DFT results

When holes in C₁₀H₈AgClN₂ (#15) is calculated with r²SCAN + SOC, the Seebeck coefficient at 300 K (doping 1e+18 per cm³) is 708 μV/K, the Seebeck coefficient at 300 K (doping 1e+19 per cm³) is 510 μV/K, the Seebeck coefficient at 300 K (doping 1e+20 per cm³) is 311 μV/K and the Seebeck coefficient at 300 K (doping 1e+21 per cm³) is 109 μV/K.

When holes in NaSr2IO6 (P21/c) is calculated with HSE06 + SOC (remark: The holes are so heavy that they may hop rather than move in bands, which the calculation assumes), the Seebeck coefficient at 300 K (doping 1e+18 per cm³) is 770 μV/K, the Seebeck coefficient at 300 K (doping 1e+19 per cm³) is 571 μV/K, the Seebeck coefficient at 300 K (doping 1e+20 per cm³) is 374 μV/K and the Seebeck coefficient at 300 K (doping 1e+21 per cm³) is 182 μV/K.

When electrons in CaBi6O4(PO4)4 (P-1) is calculated with HSE06 + SOC, the Seebeck coefficient at 300 K (doping 1e+18 per cm³) is -658 μV/K, the Seebeck coefficient at 300 K (doping 1e+19 per cm³) is -460 μV/K, the Seebeck coefficient at 300 K (doping 1e+20 per cm³) is -264 μV/K and the Seebeck coefficient at 300 K (doping 1e+21 per cm³) is -84 μV/K.

We ran DFT-HSE06 on electrons in Ho2O2S (P-3m1) and found that its Seebeck coefficient at 300 K (doping 1e+18 per cm³) is -495 μV/K, its Seebeck coefficient at 300 K (doping 1e+19 per cm³) is -299 μV/K, its Seebeck coefficient at 300 K (doping 1e+20 per cm³) is -128 μV/K and its Seebeck coefficient at 300 K (doping 1e+21 per cm³) is -39 μV/K.

We ran r²SCAN + SOC on electrons in rhombohedral CsGeBr3 (R3m) and found that its Seebeck coefficient at 300 K (doping 1e+18 per cm³) is -340 μV/K, its Seebeck coefficient at 300 K (doping 1e+19 per cm³) is -176 μV/K, its Seebeck coefficient at 300 K (doping 1e+20 per cm³) is -95 μV/K and its Seebeck coefficient at 300 K (doping 1e+21 per cm³) is -41 μV/K.

When electrons in TlHgAsS3 (Cmce) is calculated with HSE06 + SOC, the Seebeck coefficient at 300 K (doping 1e+18 per cm³) is -424 μV/K, the Seebeck coefficient at 300 K (doping 1e+19 per cm³) is -231 μV/K and the Seebeck coefficient at 300 K (doping 1e+20 per cm³) is -78 μV/K.

When holes in α-calcium tetrahydroborate (#70) is calculated with HSE06 + SOC, the Seebeck coefficient at 300 K (doping 1e+18 per cm³) is 598 μV/K, the Seebeck coefficient at 300 K (doping 1e+19 per cm³) is 402 μV/K, the Seebeck coefficient at 300 K (doping 1e+20 per cm³) is 226 μV/K and the Seebeck coefficient at 300 K (doping 1e+21 per cm³) is 90 μV/K.

We ran HSE06 + SOC on holes in TlBa2SbO6 (Fm-3m) and found that its Seebeck coefficient at 300 K (doping 1e+18 per cm³) is 686 μV/K, its Seebeck coefficient at 300 K (doping 1e+19 per cm³) is 488 μV/K, its Seebeck coefficient at 300 K (doping 1e+20 per cm³) is 292 μV/K and its Seebeck coefficient at 300 K (doping 1e+21 per cm³) is 129 μV/K.

We ran r²SCAN + SOC on holes in Ba2MgB2S6 (C2/m) and found that its Seebeck coefficient at 300 K (doping 1e+18 per cm³) is 585 μV/K, its Seebeck coefficient at 300 K (doping 1e+19 per cm³) is 387 μV/K, its Seebeck coefficient at 300 K (doping 1e+20 per cm³) is 193 μV/K and its Seebeck coefficient at 300 K (doping 1e+21 per cm³) is 46 μV/K.

We ran r²SCAN + SOC on holes in barium iodate (#15) and found that its Seebeck coefficient at 300 K (doping 1e+18 per cm³) is 683 μV/K, its Seebeck coefficient at 300 K (doping 1e+19 per cm³) is 485 μV/K, its Seebeck coefficient at 300 K (doping 1e+20 per cm³) is 289 μV/K and its Seebeck coefficient at 300 K (doping 1e+21 per cm³) is 116 μV/K.

We ran HSE06 + SOC on holes in NZP-type SrZr₄(PO₄)₆ (remark: The holes are so heavy that they may hop rather than move in bands, which the calculation assumes) and found that its Seebeck coefficient at 300 K (doping 1e+18 per cm³) is 773 μV/K, its Seebeck coefficient at 300 K (doping 1e+19 per cm³) is 575 μV/K, its Seebeck coefficient at 300 K (doping 1e+20 per cm³) is 376 μV/K and its Seebeck coefficient at 300 K (doping 1e+21 per cm³) is 176 μV/K.

When holes in Ag₂CuPS₄ (#82) is calculated with r²SCAN + SOC, the Seebeck coefficient at 300 K (doping 1e+18 per cm³) is 651 μV/K, the Seebeck coefficient at 300 K (doping 1e+19 per cm³) is 454 μV/K, the Seebeck coefficient at 300 K (doping 1e+20 per cm³) is 272 μV/K and the Seebeck coefficient at 300 K (doping 1e+21 per cm³) is 136 μV/K.

When holes in BaCu2P4 (Fddd) is calculated with r²SCAN + SOC (remark: The undoped crystal's own electrons and holes change the coefficient by 10 μV/K or more up to 10²¹ per cm³ at 300 K, up to 10²¹ at 600 K and up to 10²¹ at 900 K, and the second set's often at heavier doping and lower temperature too. Those values, of which some even have their sign reversed, hang on the overlap, and on giving electrons and holes the same relaxation time. r2SCAN can close a real gap. HSE06 gives these bands no gap), the Seebeck coefficient at 300 K (doping 1e+18 per cm³) is -1 μV/K, the Seebeck coefficient at 300 K (doping 1e+19 per cm³) is -1 μV/K, the Seebeck coefficient at 300 K (doping 1e+20 per cm³) is 3 μV/K and the Seebeck coefficient at 300 K (doping 1e+21 per cm³) is 19 μV/K.

When electrons in ordered ZnTe₀.₂₅Se₀.₇₅ (#215) is calculated with r²SCAN + SOC, the Seebeck coefficient at 300 K (doping 1e+18 per cm³) is -238 μV/K, the Seebeck coefficient at 300 K (doping 1e+19 per cm³) is -85 μV/K and the Seebeck coefficient at 300 K (doping 1e+20 per cm³) is -24 μV/K.

We ran r²SCAN + SOC on holes in antiperovskite Sr₃PbO (remark: The undoped crystal's own electrons and holes change the coefficient by 10 μV/K or more up to 10¹⁹ per cm³ at 300 K, up to 10¹⁹ at 600 K and up to 10²⁰ at 900 K, and the second set's often at heavier doping and lower temperature too. Those values hang on the gap, and on giving electrons and holes the same relaxation time. r2SCAN usually makes a gap too narrow. HSE06 gives these bands a gap of 0.02 eV) and found that its Seebeck coefficient at 300 K (doping 1e+18 per cm³) is 67 μV/K, its Seebeck coefficient at 300 K (doping 1e+19 per cm³) is 140 μV/K and its Seebeck coefficient at 300 K (doping 1e+20 per cm³) is 42 μV/K.

We ran HSE06 + SOC on holes in BaCuGaF₆ (#5) (remark: The holes are so heavy that they may hop rather than move in bands, which the calculation assumes) and found that its Seebeck coefficient at 300 K (doping 1e+18 per cm³) is 781 μV/K, its Seebeck coefficient at 300 K (doping 1e+19 per cm³) is 583 μV/K, its Seebeck coefficient at 300 K (doping 1e+20 per cm³) is 384 μV/K and its Seebeck coefficient at 300 K (doping 1e+21 per cm³) is 183 μV/K.

When holes in zinc monoselenide is calculated with r²SCAN + SOC, the Seebeck coefficient at 300 K (doping 1e+18 per cm³) is 499 μV/K, the Seebeck coefficient at 300 K (doping 1e+19 per cm³) is 304 μV/K, the Seebeck coefficient at 300 K (doping 1e+20 per cm³) is 132 μV/K and the Seebeck coefficient at 300 K (doping 1e+21 per cm³) is 46 μV/K.

We ran r²SCAN + SOC on holes in β-mercury(II) sulfide (#216) (remark: The undoped crystal's own electrons and holes change the coefficient by 10 μV/K or more up to 10¹⁹ per cm³ at 300 K, up to 10²⁰ at 600 K and up to 10²⁰ at 900 K, and the second set's often at heavier doping and lower temperature too. Those values, of which some even have their sign reversed, hang on the gap, and on giving electrons and holes the same relaxation time. r2SCAN usually makes a gap too narrow. HSE06 gives these bands a gap of 0.37 eV) and found that its Seebeck coefficient at 300 K (doping 1e+18 per cm³) is -53 μV/K, its Seebeck coefficient at 300 K (doping 1e+19 per cm³) is 170 μV/K, its Seebeck coefficient at 300 K (doping 1e+20 per cm³) is 170 μV/K and its Seebeck coefficient at 300 K (doping 1e+21 per cm³) is 52 μV/K.

We ran HSE06 + SOC on electrons in MgCd2Se2S (Cmc21) and found that its Seebeck coefficient at 300 K (doping 1e+18 per cm³) is -274 μV/K, its Seebeck coefficient at 300 K (doping 1e+19 per cm³) is -107 μV/K and its Seebeck coefficient at 300 K (doping 1e+20 per cm³) is -28 μV/K.

We ran HSE06 + SOC on holes in C₆H₆CuN₅ (#59) and found that its Seebeck coefficient at 300 K (doping 1e+18 per cm³) is 727 μV/K, its Seebeck coefficient at 300 K (doping 1e+19 per cm³) is 529 μV/K, its Seebeck coefficient at 300 K (doping 1e+20 per cm³) is 332 μV/K and its Seebeck coefficient at 300 K (doping 1e+21 per cm³) is 143 μV/K.

We ran HSE06 + SOC on electrons in AgTeO₃ (#11) and found that its Seebeck coefficient at 300 K (doping 1e+18 per cm³) is -551 μV/K, its Seebeck coefficient at 300 K (doping 1e+19 per cm³) is -353 μV/K, its Seebeck coefficient at 300 K (doping 1e+20 per cm³) is -161 μV/K and its Seebeck coefficient at 300 K (doping 1e+21 per cm³) is -38 μV/K.

We ran HSE06 + SOC on holes in SrAl₂Ge₂ (#164) and found that its Seebeck coefficient at 300 K (doping 1e+18 per cm³) is -74 μV/K, its Seebeck coefficient at 300 K (doping 1e+19 per cm³) is -60 μV/K, its Seebeck coefficient at 300 K (doping 1e+20 per cm³) is 60 μV/K and its Seebeck coefficient at 300 K (doping 1e+21 per cm³) is 28 μV/K.

When holes in Ba2LaSbO6 (R-3) is calculated with HSE06 + SOC, the Seebeck coefficient at 300 K (doping 1e+18 per cm³) is 796 μV/K, the Seebeck coefficient at 300 K (doping 1e+19 per cm³) is 597 μV/K, the Seebeck coefficient at 300 K (doping 1e+20 per cm³) is 398 μV/K and the Seebeck coefficient at 300 K (doping 1e+21 per cm³) is 197 μV/K.

We ran r²SCAN + SOC on electrons in SnGe₂F₆ (#15) and found that its Seebeck coefficient at 300 K (doping 1e+18 per cm³) is -560 μV/K, its Seebeck coefficient at 300 K (doping 1e+19 per cm³) is -364 μV/K, its Seebeck coefficient at 300 K (doping 1e+20 per cm³) is -180 μV/K and its Seebeck coefficient at 300 K (doping 1e+21 per cm³) is -55 μV/K.